Q: What does r²SCAN give for monoclinic Ti3Zn4Ga2 intermetallic (space group C2/m, No. 12)?
A: The E_above_hull is 34 meV/atom, the energy of cohesion is 3.19 eV per atom, the DOS(EF) is 0.47 per eV per atom, the bare Sommerfeld coefficient is 9.99 mJ/(mol K²) and the mass density is 6.70 g/cm^3.

Task: estimate the r²SCAN result for hexagonal LaCu2Zn intermetallic (space group P63/mmc, No. 194).
Answer: E_above_hull 17 meV/atom, energy of cohesion 3.53 eV per atom, DOS(EF) 0.64 per eV per atom, bare Sommerfeld coefficient 6.08 mJ/(mol K²) and mass density 7.14 g/cm^3

Task: estimate the r2SCAN+rVV10 result for monoclinic gold vanadium telluride AuV2Te6 (space group C2/m, No. 12).
Answer: E_above_hull 62 meV/atom, energy of cohesion 3.52 eV per atom, DOS(EF) 0.39 per eV per atom, bare Sommerfeld coefficient 8.28 mJ/(mol K²), mass density 7.42 g/cm^3 and formation energy E_f calculated with spin–orbit coupling (SOC) -0.320 eV per atom

Task: estimate the r²SCAN result for hexagonal Sc5ZrSn3 intermetallic (space group P63/mcm, No. 193).
Answer: E_above_hull 48 meV/atom, energy of cohesion 4.58 eV per atom, DOS(EF) 0.63 per eV per atom, bare Sommerfeld coefficient 13.32 mJ/(mol K²), mass density 5.53 g/cm^3 and formation energy E_f calculated with spin–orbit coupling (SOC) -0.621 eV per atom